First-principles data

* LiLaMg₂ (space group P4/nmm): DFT (r2SCAN) product λ⟨ω²⟩ of EPC constant and mean square phonon frequency 68 meV², logarithmic average phonon frequency ω_log in r2SCAN 12.0 meV